DFT results

[r2SCAN+rVV10 with HSE06 band edges] β-TeO2 (space group Pbca, no. 61), S_O defect, site 8c at 0.21 0.08 0.67, in the growth that favours it most (remark: further charges may be stable): defect formation energy at mid-gap = 1.94 eV
[r2SCAN with HSE06 band edges] B-Ta2O5 (space group C2/c, no. 15), v_O defect, site 8f at 0.11 0.45 0.97, in the growth that favours it most (remark: further charges may be stable): defect formation energy at mid-gap = -1.18 eV
[r2SCAN with HSE06 band edges] MgGa2SiN4 (space group I-42m, no. 121), P_Si defect, in the growth that favours it most: defect formation energy at mid-gap = -0.32 eV
[r2SCAN+rVV10 with HSE06 band edges] Al2BiSb (space group I-42d, no. 122), Si_Al defect, in the growth that favours it most (remark: further charges may be stable): defect formation energy at mid-gap = 1.24 eV
[r2SCAN with HSE06 band edges] Ba2Si3O8 (space group P21), Cl on O's site, site 2a at 0.5 0.36 0.71, in the growth that favours it most: defect formation energy at mid-gap = 3.31 eV
[r2SCAN+rVV10 with HSE06 band edges] C11H16Cl3N5Pd (space group P-1, no. 2), S_Cl defect, site 2i at 0.05 0.89 0.79, in equilibrium with the phases into which the crystal would decompose: defect formation energy at mid-gap = 0.59 eV
[r2SCAN+rVV10 with HSE06 band edges] Ba2YGaTe5 (space group Cmc2_1, no. 36), v_Ga defect, in the growth that favours it most (remark: further charges may be stable): defect formation energy at mid-gap = 1.06 eV
[r2SCAN with HSE06 band edges] ZnSc2O4 (space group Fd-3m), N on O's site, in the growth that favours it most: defect formation energy at mid-gap = 2.77 eV
[r2SCAN with HSE06 band edges] HoCuS2 (space group Pnma), interstitial H, in the growth that favours it most: defect formation energy at mid-gap = 1.69 eV
[r2SCAN with HSE06 band edges] CaCuSb (space group P6_3/mmc, no. 194), Ca_Cu defect, in the growth that favours it most: defect formation energy at mid-gap = 2.65 eV
[r2SCAN with HSE06 band edges] Ba3Ir(CN)3 (space group P6_3/m, no. 176), Si_N defect, in the growth that favours it most (remark: further charges may be stable): defect formation energy at mid-gap = 2.81 eV
[r2SCAN with HSE06 band edges] TlHCO2 (space group Pnna, no. 52), Pb_Tl defect, in equilibrium with the phases into which the crystal would decompose: defect formation energy at mid-gap = 0.68 eV
[r2SCAN with HSE06 band edges] SrCuTeF (space group P4/nmm, no. 129), Te_F defect, in the growth that favours it most: defect formation energy at mid-gap = 3.05 eV
[r2SCAN with HSE06 band edges] ordered Sr0.25Ca0.75O (space group Pm-3m, no. 221), Cl_O defect, site 1b at 0.5 0.5 0.5, in the growth that favours it most: defect formation energy at mid-gap = 0.31 eV
[r2SCAN+rVV10 with HSE06 band edges] AgAlSiSe4 (space group I-4, no. 82), F_Se defect, in the growth that favours it most: defect formation energy at mid-gap = 2.06 eV
[r2SCAN with HSE06 band edges] CuHg2BS4 (space group I-4), F on S's site, in the growth that favours it most: defect formation energy at mid-gap = 0.79 eV